Formula & Space group & Theory & ω_upper/ω_lower of the lowest phonon gap (MLIP, 1 if none) & E_ZP (ML potential) [meV/atom] & Vibrational entropy at 298 K from a machine-learning potential [J/(mol K)] \\
\hline
LaYMo2N6 & C2/c, No. 15 & PET-MAD, harmonic, on a structure that the potential relaxed and DFT didn't & 1.11 & 67.9 & 212 \\